Simulation summary

- Sr2Pt4Si3 in I-4m2: LAK (remark: doubtful: the k-mesh, or the interpolation on it, may be too coarse) reflectance at 589 nm 47.54 %, n at 589 nm 2.287, imaginary refractive index (589 nm) 2.576
- Nb3MoRu2 in P4/mmm, +1.5% uniaxial strain along [001], other dimensions held: WC reflectance at 589 nm 65.34 %, n at 589 nm 4.091, imaginary refractive index (589 nm) 4.615, n at 193 nm 0.848, imaginary refractive index (193 nm) 2.954
- Al2PtHf6 in P-62m, #189, -0.8% uniaxial strain along [1-100]: PBEsol reflectance at 589 nm 53.43 %, n at 589 nm 3.984, imaginary refractive index (589 nm) 3.063, n at 193 nm 1.547, imaginary refractive index (193 nm) 2.048
- Ga3Al3N5P in Pmm2, -0.5% uniaxial strain along [010]: r2SCAN-L reflectance at 589 nm 18.84 %, n at 589 nm 2.531, imaginary refractive index (589 nm) 0.079, n at 193 nm 2.550, imaginary refractive index (193 nm) 1.914